{"formula": "tetrataenite (FeNi)", "xc": "PET-OMat-S (machine-learned potential)", "unit-cell volume (Z = 1) [Å³]": 22.39}
{"formula": "BeZnCdS2Se", "sg": "P2_1, monoclinic", "xc": "LDA", "volume of the conventional unit cell [Å³]": 231.1, "number of atoms in the cell": 12}
{"formula": "cubic RuO4", "xc": "r²SCAN+rVV10", "cell volume V (Z = 8) [Å³]": 564.8, "volume per atom [Å³]": 14.12}
{"formula": "Cu2HgSiTe4", "sg": "I-4, tetragonal", "xc": "r²SCAN+rVV10", "unit cell volume (Z = 2) [Å³]": 441.9}
{"formula": "ZnHg4SeTe4", "sg": "P1", "xc": "PET-OMat-S+D3(BJ) (machine-learned potential)", "cell volume V [Å³]": 324.1, "number of formula units Z": 1}
{"formula": "RbLa2TlSe4", "sg": "P-6m2, hexagonal", "xc": "PBEsol", "cell volume V (Z = 1) [Å³]": 255.2}
{"formula": "ScLiSSe", "sg": "R3m, rhombohedral", "xc": "HSE06", "unit cell volume (hexagonal axes) [Å³]": 254.2, "number of atoms in the cell": 12}
{"formula": "Ca3P2F4", "sg": "Pmm2, orthorhombic", "xc": "r²SCAN", "unit cell volume [Å³]": 295.6, "number of formula units Z": 2}
{"formula": "BaPbSe2", "sg": "P63/mmc", "xc": "SG4", "unit-cell volume [Å³]": 251.1, "number of atoms in the cell": 8}
{"formula": "Na6Sr18CdRu5O36", "sg": "P-3, trigonal", "xc": "r²SCAN", "unit cell volume [Å³]": 932.6, "number of atoms in the cell": 66, "volume per atom [Å³]": 14.13}
{"formula": "Ca6Bi3O", "sg": "Cmc2_1, orthorhombic", "xc": "r²SCAN+rVV10", "unit cell volume (Z = 4) [Å³]": 1320}
{"formula": "In2S3", "sg": "Cc, monoclinic", "xc": "r²SCAN+rVV10", "volume of the unit cell (20 atoms) [Å³]": 517.6, "volume per atom [Å³]": 25.88}